DFT (PBE) run on SnSi7 (P-43m) finished: unit-cell volume = 177.1 Å³, number of formula units Z = 1
r2SCAN+rVV10 run on Be2RuPt (P4/mmm) finished: unit-cell volume = 43.40 Å³, number of atoms in the cell = 4
r2SCAN+rVV10 run on CoCu (P-6m2) finished: unit-cell volume (Z = 1) = 22.32 Å³, volume per atom = 11.16 Å³
r2SCAN meta-GGA run on HfWTi2C4 (R3m) finished: unit-cell volume (hexagonal axes, 24 atoms) = 257.7 Å³, volume per atom = 10.74 Å³